{"compound": "stibnite (S₃Sb₂)", "method": "full matrix elements in PBEsol, on HSE06's bands", "hole mobility from full matrix elements [cm²/(V s)]": 45}